First-principles data

orthorhombic Pt-Au-Zn compound PtAu14Zn (space group Amm2) by r²SCAN -> cell volume (Z = 2) 549.8 Å³
orthorhombic Ni3O8PbTe (space group Fdd2) by PBE+U -> cell volume 1410 Å³, number of formula units Z 8, volume per atom 13.56 Å³
triclinic GeInO7ScSi (space group P1) by PBE -> cell volume (Z = 1) 139.1 Å³, volume per atom 12.64 Å³
rhombohedral nickel hafnium fluoride NiHfF6 (space group R-3) by r²SCAN -> cell volume (hexagonal axes, Z = 3) 337.4 Å³
trigonal yttrium lutetium indium oxide YLuIn2O6 (space group P-3m1) by r²SCAN -> cell volume (Z = 1) 140.0 Å³, volume per atom 14.00 Å³
K2MoO4 (space group Fd-3m) by r²SCAN -> cell volume 979.1 Å³, number of atoms in the cell 56, volume per atom 17.48 Å³
orthorhombic B6O12W (space group Pnnm) by HSE06 -> cell volume (38 atoms) 391.0 Å³
tetragonal S2Sb2Te (space group I4/mmm) by PBEsol -> cell volume (Z = 2) 245.8 Å³
Sn2TiS2Se4 (space group P3m1) by rVV10 -> cell volume 221.5 Å³, number of formula units Z 1
tetragonal Mo-Cu compound MoCu (space group P4/mmm) by LDA -> cell volume 26.13 Å³, number of formula units Z 1
tetragonal La-Ni-Bi compound LaNi2Bi2 (space group P4/nmm) by r²SCAN -> cell volume 220.3 Å³, number of atoms in the cell 10
rhombohedral mercury cadmium oxide HgCd2O3 (space group R-3m) by r²SCAN -> cell volume (hexagonal axes) 271.8 Å³, number of atoms in the cell 18